DFT results

CuAlGeS4 [I-4] by r2SCAN meta-GGA → averaged LO-phonon energy ELO 45 meV
KSrNb2O6F [Immm] by r2SCAN meta-GGA → averaged LO-phonon energy ELO 68 meV
Na2La2Ti3O10 [I4/mmm] by r2SCAN meta-GGA → averaged LO-phonon energy ELO 63 meV
Sr2YAlS5 [Cmc21] by r2SCAN meta-GGA → averaged LO-phonon energy ELO 33 meV
Mo3Te4Se2 [P-6m2] by r²SCAN+rVV10 and r²SCAN → averaged LO-phonon energy ELO 31 meV
SrAlSiN3 [P21] by r2SCAN meta-GGA → averaged LO-phonon energy ELO 71 meV
BaYCuSeS2 [Cmcm] by r2SCAN meta-GGA → averaged LO-phonon energy ELO 27 meV
Sr2MgUO6 [P2_1/c] by r2SCAN meta-GGA → averaged LO-phonon energy ELO 59 meV